CdO₃Zn₂ in I4̄m2, No. 119 by vdW-DF3-opt1 (remark: doubtful: the gap is so narrow that the bands may be crossed or inverted) -> computed band gap 0.1 eV
CsMgP in P4/nmm, No. 129 by r2SCAN+rVV10 -> energy above hull 0.0 meV/atom, cohesive energy 2.86 eV/atom, density 3.67 g/cm³
N₂Se₂Sr₅ in C2/m, No. 12 by HSE06 -> volume 26 Å³ per atom
BrMnSbSe₂ in Pnma, No. 62 by r2SCAN+rVV10 -> highest mode slope 1.3 cm-1/GPa, highest mode Gruneisen parameter 0.21, least Gruneisen parameter of modes from 50 cm-1 -0.01, bulk modulus 37 GPa